Computed values

Within PET-OMat-S (machine-learned potential), InScS3 in P63/mmc is found to have a cell volume V (Z = 2) of 236.2 Å³ and a volume per atom of 23.62 Å³.

Within MACE-MPA-0 (machine-learned potential), FeCo2Pt3 in P4/mmm is found to have a cell volume V of 82.32 Å³, a number of formula units Z of 1 and a volume per atom of 13.72 Å³.

AgAuCa$_2$Co$_2$Ge$_4$ in C222 was studied in HSE06 (remark: not the ground state; doubtful), where its cell volume V (Z = 2) equals 383.2 Å³.

AlBrS in Pmmn was studied in rev-vdW-DF2, where its cell volume V equals 154.3 Å³ and its number of formula units Z equals 2.

FrK2F3 in P-3m1 was studied in PET-MAD-S 1.6 (machine-learned potential), where its cell volume V (6 atoms) equals 134.5 Å³.

Within PBEsol, rubidium sodium cadmium telluride (RbNaCdTe$_2$) in I$\bar{4}$m2 is found to have a cell volume V (10 atoms) of 336.1 Å³.

zirconium tantalum carbide (Zr$_3$TaC$_4$) in Pm$\bar{3}$m was studied in PBE, where its cell volume V equals 99.68 Å³ and its number of atoms in the cell equals 8.

Within HSE06, CdClO$_2$Tl in C2/m is found to have a cell volume V of 370.0 Å³ and a number of formula units Z of 4.

cadmium lead fluoride (CdPbF$_6$) in R$\bar{3}$ was studied in PBEsol+D3, where its cell volume V (hexagonal axes) equals 353.0 Å³ and its number of atoms in the cell equals 24.

intermetallic Pd$_7$Cu in Fm$\bar{3}$m was studied in SevenNet-0 (machine-learned potential), where its cell volume V (Z = 4) equals 482.4 Å³.

Ga3BAs4 in Cm was studied in r²SCAN, where its cell volume V equals 324.9 Å³, its number of atoms in the cell equals 16 and its volume per atom equals 20.30 Å³.

Within PBE, ZrNb3 in Cmmm is found to have a cell volume V (8 atoms) of 153.5 Å³ and a volume per atom of 19.19 Å³.

BaOTeZn in Cmcm was studied in r2SCAN+rVV10, where its cell volume V equals 370.2 Å³ and its number of atoms in the cell equals 16.

Within r2SCAN+rVV10, intermetallic MoAu$_3$ in R$\bar{3}$m is found to have a cell volume V (hexagonal axes) of 200.3 Å³ and a number of atoms in the cell of 12.

Within r²SCAN, CSiTi$_2$ in P6$_3$/mmc is found to have a cell volume V (8 atoms) of 102.9 Å³.

Within HSE06+D3, Mg2ClI3 in Pm is found to have a cell volume V of 196.1 Å³, a number of formula units Z of 1 and a volume per atom of 32.68 Å³.